Compound  Space group  Functional  Unit cell volume [Å³]  Number of atoms in the cell
CuRh2P2I2  F-43m  MACE-MPA-0 (machine-learned potential)  1237  56